CdAs2O6 (P-31m) / r²SCAN / volume of the conventional unit cell 99.72 Å³ / number of atoms in the cell 9